r2SCAN+rVV10 predicts that Ca2PI (R-3m) has a gap slope with pressure of -74.7 meV/GPa, a theoretical gap slope with log volume of 2.83 eV, a theoretical least direct gap slope with log volume of 2.47 eV and a hydrostatic bulk modulus of 37.9 GPa. DFT-r2SCAN gives Mg2Ag3Ga4 (C2/m) (remark: elastically unstable) a density of 6.89 g/cm³. DFT-r2SCAN gives Ba4Ni3C5 (C2/m) a states at the Fermi level per eV per atom of its element (Ba 5d) of 0.44, a states at the Fermi level per eV per atom of its element (Ni 3d) of 0.30 and a states at the Fermi level per eV per atom of its element (C 2p) of 0.12. DFT-PBEsol gives fergusonite LuNbO4 (C2/c) a lowest optical phonon at the zone centre (negative if imaginary) of 110.5 cm⁻¹, a mean electronic relative permittivity of 5.077 and a long-wavelength refractive index (mean over directions) of 2.253. DFT-r2SCAN predicts that PbInIO6 (P312) has a theoretical least direct gap with spin-orbit coupling of 2.32 eV. HSE06+D3 gives CsCl3 (R-3m) a net moment of 0.00 μB per atom. rVV10 gives VPd3 (P63/mmc) an energy of formation of -0.22 eV per atom. r2SCAN+rVV10 predicts that an orthorhombic Ag3Sn(100)/orthorhombic barium zinc fluoride (110) stack has a shortest distance across of 2.19 Å and an interface dipole of 0.00 eV.